DFT results

Crystal & Space group & System & Functional & Result \\
\hline
Pt9AuSn2 & P4/mmm & - & r²SCAN & volume 16 Å³ per atom \\
As1 Ba2 Pd2 Sb1 & P$\bar{6}$m2, hexagonal & - & r2SCAN+rVV10 & unscreened plasma energy of free electrons 4.17 eV; least unscreened plasma energy over polarisations 0.72 eV; lowest plasmon 2.92 eV; width of clear window above plasmon 0.00 eV; sunlight absorbed by an opaque piece 51 % \\
Nb2RuIrO8 & Imm2 & +1% biaxial strain in the (001) plane & PBEsol+DMFT & largest lasting moment of a d shell in the paramagnet 0.806 μB; largest instantaneous moment of a d shell 1.430 μB \\
B4 O7 Pb1 & Pmn2$_1$, orthorhombic & - & r²SCAN & electron density of states mass 0.65 m_e; effective density of conduction states at 300 K 1.3e+19 per cm³; distance to the next conduction band 0.79 eV; hole mass 1.9 m_e; hole density of states mass 1.9 m_e; effective density of valence states at 300 K 6.7e+19 per cm³ \\
La-Cu-Li compound La$_3$Cu$_2$Li$_4$ & C2/m, monoclinic & - & HSE & formation energy 0.0 eV per atom \\
As3 La6 Sb1 Se2 & C2/m, monoclinic & - & r2SCAN+rVV10 & field gradient Vzz (Sb) -1.64 ×10²¹ V/m²; field gradient's asymmetry (Sb) 0.05; quadrupole coupling size (Sb) 21.5 MHz; highest NQR line (Sb) 6.46 MHz \\
Ti2AuNiCu2In2 & P-4m2 & on the lattice of Zr2AuNiCu2In2 & r²SCAN & mean distance to the nearest neighbour 2.768 Å; mean distance from the Ti site to its 14 nearest neighbours 2.985 Å \\
Fe4 Ge1 Si1 Ti2 & P4/nmm, tetragonal & 2 + 2 superlattice & HSE & calculated band gap 1.9 eV \\
RbCa2CeCl8 & P2/m & - & r2SCAN+U & site moments (Ce) 0.99 μB \\
Tl$_2$MgF$_4$ (thallium magnesium fluoride) & I4/mmm, tetragonal & - & r2SCAN+SOC & valence spin splitting 0.00 meV; valence spin splitting coefficient α 0.00 eV Å; conduction spin splitting 0.00 meV; conduction spin splitting coefficient α 0.00 eV Å \\
F2 Rb5 S4 Ta1 & Amm2, orthorhombic & - & r2SCAN+rVV10 & energy above hull 67 meV/atom; cohesive energy 4.12 eV/atom; density 3.42 g/cm³; formation energy with spin-orbit coupling -1.904 eV/atom \\
B4 Ca1 S7 & Pmn2$_1$, orthorhombic & - & r²SCAN & distance to the next valence band 0.00 eV \\
Mg4 S3 Se2 Zn1 & R3m, rhombohedral & - & r²SCAN & electron effective mass 0.22 electron masses \\
Sr$_2$RhH$_7$ (strontium rhodium hydride) & C2/c, monoclinic & - & r²SCAN & distance to the next valence band 0.18 eV \\
SrMn$_2$As$_2$ (strontium manganese arsenide) & I4/mmm, tetragonal & at 300 K & r²SCAN & median speed (heat carriers along the best direction) 1.4 km/s; median lifetime (heat carriers along the best direction) 4.9 ps \\
AgScZrS4 & Imma & - & HSE & electronic permittivity 7.09; refractive index 2.66; birefringence 0.086; reflectance below the gap 0.206; electronic polarisability 24.7 Å³ per formula unit \\